DFT results

compound	symmetry	case	functional	remark	result
La6 Mg23 Sb1	Fm-3m, no. 225	neutral missing Mg atom (v_Mg), 32f (0.12, 0.12, 0.12), under magnesium-rich growth conditions	DFT (r2SCAN)	-	E_f 1.23 eV
Ca2NH	R-3m	(11-20) surface, 14.1 Å film	DFT (r2SCAN)	-	γ_surf 1.27 J m-2
Ti1 W3	Immm, no. 71	-	DFT (r2SCAN)	-	ε1 at 633 nm -2.0; ε2 at 633 nm 26
Al8 Ir2 Si1	C2/m, no. 12	-	DFT (r2SCAN)	-	average Bader volume per Ir atom 39.1 Å3; average Bader volume per Al atom 7.7 Å3; average Bader volume per Si atom 25.8 Å3
Pt3Zn2Ga	Pmmm	(011) surface	r2SCAN+rVV10	-	γ_surf 1.51 J m-2
Al1 As1 In1 P1	R3m, no. 160	ε_biax = +3% in the (0001) plane, all other strains zero	DD-PBE0	-	theoretical lowest direct bandgap 1.282 eV
Al1 In1 P2	Pmmn, no. 59	-	DFT (LDA)	-	average volume per atom 18.1 A^3/atom
zinc blende BeS	F-43m, no. 216	temperature: 300, grain: 20	Boltzmann equation in PET-MAD, on a structure that the potential relaxed and DFT didn't	-	mean phonon thermal conductivity κph at 300 K and 20 nm grain size from the Boltzmann transport equation with a machine-learned interatomic potential 21.81 W/m·K
Al4 Cu1 Pt3 Sr2	P-4m2, no. 115	-	DFT (r2SCAN)	-	compression modulus 98 GPa
Ca1 Cu4 Mg2	I4/mmm, no. 139	-	DFT (PBEsol)	-	near-Fermi-level density of states (DOS, window half-width ≈ 0.2 eV) 0.341 states/eV per atom
PbFCl-type NdSeF	-	-	r2SCAN with spin–orbit coupling	-	ni(600 K) 3.6e+14 cm⁻³; ni(900 K) 3.4e+16 cm⁻³
Ba2 S1 Se1	R-3m, no. 166	at T = 300 K	r2SCAN+rVV10	-	50% thermal conductivity accumulation frequency 51 cm^-1; 90% thermal conductivity accumulation frequency 93 cm^-1
C14H17NO2	P21, no. 4	-	r2SCAN+rVV10	-	mean Bader effective charge QB of C 0.21 e; mean Bader effective charge QB of H 0.04 e; mean Bader effective charge QB of O -1.17 e; mean Bader effective charge QB of N -1.26 e
Nb5 Te1	Cmmm, no. 65	-	DFT (r2SCAN)	-	ΔHf -0.10 eV atom⁻¹
Pt1 Ta5	Cmmm, no. 65	-	PET-OMAD-S (machine-learned potential)	-	maximum zone-centre vibrational frequency of the computational cell 182.1 cm^-1
TaN(100)/single-layer GeSe junction	-	-	r2SCAN+rVV10	the sheet didn't stay whole	sheet-to-surface distance 2.719 angstrom; WF of the contact 3.137 eV; vacuum level (VL) shift due to the added sheet 1.141 eV